Simulation summary

According to AM05, rhombohedral KLiTlSb in R3m, no. 160 has a cell volume V (hexagonal axes) of 390.1 Å³ and a number of formula units Z of 3.
At the r2SCAN+rVV10 level, rhombohedral ordered HgI0.5Br1.5 in R-3, no. 148 shows a unit-cell volume (hexagonal axes, 36 atoms) of 1283 Å³ and a volume per atom of 35.65 Å³.
According to HSE06 hybrid DFT, LuRhO3 in Pnma has a unit-cell volume (Z = 4) of 220.4 Å³.
At the DFT-LDA level, orthorhombic BiCl4 in Cmmm, no. 65 (remark: doubtful: it relaxed to a cell whose proportions differ from the given one's by over 8%) shows a unit cell volume (Z = 2) of 262.3 Å³.
At the r2SCAN meta-GGA level, BaCuIrO6 in C2 shows a unit cell volume of 265.0 Å³ and a number of formula units Z of 2.
At the PBE+U level, orthorhombic Sr6VMn3O14 in Amm2, no. 38 shows a cell volume V of 616.3 Å³ and a number of atoms in the cell of 48.
At the PET-OMat-S+D3(BJ) (machine-learned potential) level, C17H15NO4 in P1 shows a unit cell volume (37 atoms) of 339.6 Å³.
According to r2SCAN meta-GGA, Er2Al3N5 in Pmn21 has a volume of the unit cell (20 atoms) of 232.6 Å³.
According to r2SCAN+rVV10, triclinic KMoCl4 in P-1, no. 2 has a unit cell volume (Z = 2) of 292.2 Å³.
According to r2SCAN meta-GGA, cubic Sn3Pb5 in P-43m, no. 215 has a volume of the conventional unit cell (Z = 1) of 315.8 Å³.
At the r2SCAN meta-GGA level, trigonal Y3ZnAg2 in P-3m1, no. 164 shows a conventional cell volume of 140.9 Å³ and a number of formula units Z of 1.
According to HSE06+D3, CsPrHgSe3 in Cmcm has a conventional cell volume of 749.3 Å³ and a number of formula units Z of 4.
According to optB88-vdW, PdIn in Pm-3m has a volume of the conventional unit cell of 36.68 Å³, a number of formula units Z of 1 and a volume per atom of 18.34 Å³.
At the HSE06 hybrid DFT level, orthorhombic CsRb4I2Cl3 in Immm, no. 71 shows a unit-cell volume of 885.5 Å³ and a number of formula units Z of 2.
According to r2SCAN meta-GGA, hexagonal YPdSn in P-62m, no. 189 has a conventional cell volume of 198.0 Å³ and a number of formula units Z of 3.
At the r2SCAN meta-GGA level, orthorhombic W2IrAg in Pmm2, no. 25 shows a conventional cell volume (4 atoms) of 61.50 Å³.
According to DFT (PBE), Hg5STe4 in I4/mmm has a cell volume (20 atoms) of 558.0 Å³ and a volume per atom of 27.90 Å³.
According to DFT (PBEsol), tetragonal Na5CuN2 in I4/mmm, no. 139 has a cell volume V of 367.2 Å³ and a number of formula units Z of 2.
According to PET-OMat-S (machine-learned potential), CsLuS2 in P63/mmc has a unit cell volume (8 atoms) of 224.5 Å³.
At the DFT (PBEsol) level, PtAgCu2 in P4/mmm shows a cell volume (Z = 1) of 54.41 Å³.
At the AM05 level, orthorhombic chromium monoboride in Cmcm, no. 63 shows a volume of the conventional unit cell of 64.96 Å³, a number of atoms in the cell of 8 and a volume per atom of 8.120 Å³.
At the r2SCAN meta-GGA level, fcc yttrium shows a unit cell volume (4 atoms) of 132.6 Å³.
According to r2SCAN meta-GGA, cubic Zr3TaC4 in Pm-3m, no. 221 has a volume of the conventional unit cell of 99.92 Å³ and a number of atoms in the cell of 8.
According to CHGNet 0.3.0 (machine-learned potential), trigonal Ca3FeNb2O9 in P-3m1, no. 164 has a cell volume of 193.4 Å³ and a number of atoms in the cell of 15.
According to CHGNet 0.3.0 (machine-learned potential), tetragonal ordered Ge0.5Si0.5O2 in I-4, no. 82 has a conventional cell volume (12 atoms) of 190.4 Å³ and a volume per atom of 15.86 Å³.
At the SevenNet-l3i5 (machine-learned potential) level, tetragonal lead dioxide in I4_1/amd, no. 141 shows a volume of the conventional unit cell (12 atoms) of 201.5 Å³ and a volume per atom of 16.79 Å³.
At the r2SCAN meta-GGA level, tetragonal ZnFe2Se4 in I-4, no. 82 shows a conventional cell volume (Z = 2) of 333.5 Å³.
At the r2SCAN meta-GGA level, Sc3Sb2Se in Immm shows a unit-cell volume (Z = 2) of 285.3 Å³.
At the DFT-LDA level, trigonal Pb4Zn2Se5Te in P-3m1, no. 164 shows a unit cell volume (12 atoms) of 294.7 Å³.
According to r2SCAN meta-GGA, double perovskite Pb2MgTeO6 in R-3, no. 148 has a unit cell volume (hexagonal axes) of 383.4 Å³, a number of formula units Z of 3 and a volume per atom of 12.78 Å³.
According to r2SCAN meta-GGA, tetragonal ZrNbPt12Sb2 in I4/mmm, no. 139 has a cell volume (32 atoms) of 523.4 Å³.
At the r2SCAN+rVV10 level, Pb5O4 in P4/nmm shows a cell volume V of 1516 Å³ and a number of atoms in the cell of 72.